{"formula": "monoclinic Bi1 Cr3 Se6", "sg": "#12", "xc": "r2SCAN+rVV10", "net moment per formula unit [μB]": 9.0}
{"formula": "rhombohedral Ba3 Cu2 Li3 P2", "sg": "#160", "xc": "DFT (r2SCAN)", "net magnetic moment [μB/formula unit]": 0.62}
{"formula": "monoclinic Fe5 Mn1 Ni6", "sg": "#8", "xc": "HSEsol", "remark": "another spin order may be lower", "total magnetic moment per formula unit [μB]": 23.05}
{"formula": "weberite-type Ag2MgCrF7", "sg": "Imma", "xc": "r2SCAN+U", "net magnetic moment [μB per formula unit]": 0.00}
{"formula": "orthorhombic Ca1 Co1 La1 Rh1", "sg": "#38", "xc": "WC", "remark": "another spin order may be lower", "net moment [μB per formula unit]": 0.67}
{"formula": "tetragonal Ca1 Co1 Ge2 Ni1", "sg": "#119", "xc": "r2SCAN+rVV10", "remark": "other calculations of this phase find no net moment", "net moment per formula unit [μB]": 1.09}
{"formula": "stranskiite (CuZn2As2O8)", "xc": "PBE+U", "remark": "other calculations of this phase find no net moment", "total spin moment [μB/formula unit]": 1.00}
{"formula": "monoclinic In1 Ni2 Sc4 Si4", "sg": "#12", "xc": "DFT (r2SCAN)", "magnetic moment [μB/formula unit]": 0.00}
{"formula": "orthorhombic Al1 Si1 Y1", "sg": "#63", "xc": "DFT (r2SCAN)", "magnetic moment [μB/formula unit]": 0.00}
{"formula": "tetragonal Al1 Eu1 In2 Mn1", "sg": "#123", "xc": "optB86b-vdW+U", "remark": "another spin order may be lower", "net moment per formula unit [μB]": 7.06}
{"formula": "rhombohedral Co1 F6 Rh1", "sg": "#148", "xc": "r2SCAN+rVV10", "total magnetic moment per formula unit [μB]": 4.00}
{"formula": "rhombohedral Cd3 O6 Te1", "sg": "#148", "xc": "hybrid DFT (HSE06)", "net magnetic moment [μB per formula unit]": 0.00}
{"formula": "tetragonal Ba1 Cu1 Fe1 Lu1 O5", "sg": "#99", "xc": "r2SCAN+U", "total spin moment [μB/formula unit]": 0.00}
{"formula": "monoclinic Pt1 Te6 Ti1 V1", "sg": "#8", "xc": "vdW-DF-cx", "remark": "another spin order may be lower", "total spin moment [μB per formula unit]": 1.78}
{"formula": "Cu3Au-type MnPt3", "xc": "DFT (r2SCAN)", "net moment [μB per formula unit]": 4.55}
{"formula": "half-Heusler ErPdSb", "xc": "r2SCAN+rVV10", "remark": "4f moments left out", "net magnetic moment per formula unit [μB]": 0.00}
{"formula": "cubic LaAlO3", "sg": "#221", "xc": "DFT (r2SCAN)", "net magnetic moment [μB per formula unit]": 0.00}
{"formula": "ScFeMo4", "sg": "C2/m", "xc": "DFT (r2SCAN)", "remark": "another spin order may be lower", "magnetic moment [μB/formula unit]": 1.99}
{"formula": "trigonal Bi5 K4 Li2 Pr4", "sg": "#164", "xc": "DFT (r2SCAN)", "remark": "4f moments left out", "total magnetic moment [μB per formula unit]": 0.00}
{"formula": "monoclinic B3 Cr1 Mn2 O9", "sg": "#15", "xc": "hybrid DFT (HSE06)", "remark": "the magnetic order is undecided", "total spin moment [μB per formula unit]": 0.00}
{"formula": "orthorhombic Bi1 O3 Tl1", "sg": "#62", "xc": "rev-vdW-DF2", "magnetic moment [μB/formula unit]": 0.00}
{"formula": "tetragonal La3 Pt2", "sg": "#127", "xc": "DFT (PBE)", "net moment per formula unit [μB]": 0.00}
{"formula": "KNi2Se2", "sg": "I4/mmm", "xc": "DFT (PBEsol)", "magnetic moment [μB per formula unit]": 0.00}
{"formula": "monoclinic Cl5 Na2 V1", "sg": "#12", "xc": "r2SCAN+U+rVV10", "net moment [μB/formula unit]": 0.00}
{"formula": "monoclinic Au6 Cd2 Mn1", "sg": "#12", "xc": "DFT (r2SCAN)", "remark": "not the ground state", "total magnetic moment per formula unit [μB]": 4.31}
{"formula": "cubic Ir1 P1 Pt1", "sg": "#216", "xc": "DFT (r2SCAN)", "net moment [μB/formula unit]": 0.00}
{"formula": "zircon-type EuVO4", "xc": "r2SCAN+rVV10", "magnetic moment [μB/formula unit]": 6.0}
{"formula": "tetragonal Ag1 In1 Mg2 S4", "sg": "#121", "xc": "r2SCAN+rVV10", "net magnetic moment [μB per formula unit]": 0.00}
{"formula": "tetragonal Fe1 N1", "sg": "#139", "xc": "optB86b-vdW", "total magnetic moment [μB/formula unit]": 0.00}
{"formula": "AgTa3V2O13", "sg": "R-3c", "xc": "DFT (r2SCAN)", "net moment [μB/formula unit]": 0.00}
{"formula": "orthorhombic Ca1 O6 Pt3", "sg": "#65", "xc": "r2SCAN+rVV10", "total spin moment per formula unit [μB]": 0.00}
{"formula": "Pu2Pd2In", "sg": "P4/mbm", "xc": "DFT (r2SCAN)", "magnetic moment [μB/formula unit]": 0.00}